With r2SCAN+rVV10 with HSE06 band edges, we obtain for V_Br in ordered Cs0.4Rb0.6Br (space group C2/m) (defect at 2d (0, 0.5, 0.5), synthesis conditions under which it forms most readily) a midgap formation energy of -1.94 eV.
Calculations on Zn_i in ordered Mg0.75Zn0.25O (space group Pmmm) (Δμ at the growth limit of lowest defect ΔHf) with r2SCAN with HSE06 band edges (remark: further charges may be stable) yield a midgap formation energy of 4.77 eV.
With r2SCAN with HSE06 band edges, we obtain for H_i in CdCu2SiSe3S (space group Cm) (Δμ at the growth limit of lowest defect ΔHf) a midgap formation energy of 1.83 eV.
With r2SCAN with HSE06 band edges, we obtain for F_O in nordenskiöldine (CaSnB2O6) (Δμ at the growth limit of lowest defect ΔHf) a midgap formation energy of 0.94 eV.
With r2SCAN+rVV10 with HSE06 band edges, we obtain for Li_Hg in CdHgSeS (space group R3m) (Δμ at the growth limit of lowest defect ΔHf) a midgap formation energy of 0.29 eV.
With r2SCAN with HSE06 band edges, we obtain for Mg_Al in ordered In0.75Al0.25P (space group P-43m) (Δμ at the growth limit of lowest defect ΔHf) a midgap formation energy of 0.31 eV.
With r2SCAN with HSE06 band edges, we obtain for Mg_Sc in Sc2C3N6 (space group R-3c) (chemical potentials set by the host's decomposition products) (remark: further charges may be stable) a midgap formation energy of 0.85 eV.
Calculations on N on S's site in SrCuScS3 (space group Cmcm) (site 4c at 0 0.93 0.25, in the growth that favours it most) with r2SCAN with HSE06 band edges yield a midgap formation energy of 2.18 eV.